crystal & symmetry & theory & remark & result \\
\hline
rock-salt SrO & - & MACE-MPA-0 (machine-learned potential) & - & unit-cell volume (Z = 4) 140.4 Å³ \\
CoTc₃Si₂ & P4/mmm & DFT-PBE & - & unit-cell volume 76.50 Å³; number of atoms in the cell 6; volume per atom 12.75 Å³ \\
Sn₂GaInSrBa₂ & P1 & DFT-PBEsol & - & unit-cell volume 476.7 Å³; number of formula units Z 2 \\
SnInBSe₅ & P3 & r²SCAN+rVV10 & - & unit-cell volume (Z = 6) 1146 Å³; volume per atom 23.87 Å³ \\
Ni₂VSi₃ & I-42d & SevenNet-l3i5 (machine-learned potential) & - & unit-cell volume 320.3 Å³; number of formula units Z 4 \\
MgCdSn2O6 & R3 & hybrid DFT (HSE06) & - & unit-cell volume (hexagonal axes) 358.2 Å³; number of formula units Z 3 \\
Ga₂Li₃ & R-3m & r²SCAN+D3(BJ) & - & unit-cell volume (hexagonal axes) 219.2 Å³; number of formula units Z 3 \\
AlAuMg₂Te₄ & I-42m & DFT (r2SCAN) & - & unit-cell volume 508.2 Å³; number of formula units Z 2; volume per atom 31.76 Å³ \\
La2Co2GaB2 & C2/c & DFT-PBE & - & unit-cell volume 896.0 Å³; number of formula units Z 8 \\
Sn₂CuIn₂Pd₃ & Pmm2 & DFT-PBEsol & - & unit-cell volume 146.6 Å³; number of atoms in the cell 8 \\
ordered Hf₀.₂₅Zr₀.₇₅O₂ & P-4m2 & MACE-MPA-0+D3(BJ) (machine-learned potential) & - & unit-cell volume 137.0 Å³; number of atoms in the cell 12; volume per atom 11.42 Å³ \\
NiRh₄Si₂ & R-3m & DFT (r2SCAN) & - & unit-cell volume (hexagonal axes, Z = 3) 278.2 Å³ \\
Ga₂Mg₃Se₆ & R3 & hybrid DFT (HSE06) & - & unit-cell volume (hexagonal axes, 33 atoms) 881.4 Å³ \\
Ga₂Se₃O₁₂ & R-3 & r²SCAN+rVV10 & - & unit-cell volume (hexagonal axes, 102 atoms) 1362 Å³ \\
ordered Mg₀.₄Cd₀.₄Hg₀.₂Se₀.₂Te₀.₈ & C2 & DFT-PBEsol & - & unit-cell volume 649.8 Å³; number of atoms in the cell 20 \\
BiInHf₄ & Cmmm & SevenNet-0 (machine-learned potential) & doubtful: it relaxed to a cell whose proportions differ from the given one's by over 8% & unit-cell volume 271.9 Å³; number of atoms in the cell 12 \\
hcp Ru & P63/mmc & EAM (force field) & - & unit-cell volume (2 atoms) 27.16 Å³ \\
ordered Cu₂Zn₀.₅Hg₀.₅SnSe₂Te₂ & Amm2 & DFT-PBEsol & - & unit-cell volume (32 atoms) 834.5 Å³; volume per atom 26.08 Å³ \\
MgMn3Rh4Te4 & P-4m2 & DFT (r2SCAN) & - & unit-cell volume (12 atoms) 233.6 Å³ \\
Au₃Pt₅ & Pmmm & DFT (r2SCAN) & - & unit-cell volume (Z = 1) 128.6 Å³ \\
Zn₂Rh₃Sb & P-3m1 & DFT (LDA) & - & unit-cell volume (Z = 1) 84.35 Å³ \\
anti-ThCr2Si2-type BiCe₂O₂ & - & DFT (r2SCAN) & - & unit-cell volume (Z = 2) 218.9 Å³ \\
2H-SiC & P6₃mc & DFT (r2SCAN) & - & unit-cell volume 41.36 Å³; number of atoms in the cell 4; volume per atom 10.34 Å³ \\
LaIrP & I41md & DFT (r2SCAN) & - & unit-cell volume 247.7 Å³; number of atoms in the cell 12 \\
Ca2Rh4Ga3Sn & P-4m2 & DFT (r2SCAN) & - & unit-cell volume (10 atoms) 188.7 Å³ \\
AlInScZr & I4/mmm & PET-MAD-S 1.6 (machine-learned potential) & - & unit-cell volume 328.8 Å³; number of atoms in the cell 16 \\
VNi & Cmmm & DFT (r2SCAN) & - & unit-cell volume (Z = 2) 46.43 Å³ \\
TcW₂TaS₈ & Cmcm & HSE06+D3 & - & unit-cell volume (48 atoms) 812.6 Å³; volume per atom 16.93 Å³ \\
VScCa₂O₆ & P2₁/c & CHGNet 0.3.0 (machine-learned potential) & - & unit-cell volume 238.4 Å³; number of formula units Z 2; volume per atom 11.92 Å³ \\
β-SnS & - & r²SCAN+rVV10 & - & unit-cell volume 191.3 Å³; number of atoms in the cell 8; volume per atom 23.91 Å³ \\
Al₂TeSe & P3m1 & HSE06+D3 & - & unit-cell volume 454.0 Å³; number of formula units Z 4 \\
GaAg₂BaGe & I4mm & MACE-MPA-0 (machine-learned potential) & - & unit-cell volume (10 atoms) 237.9 Å³ \\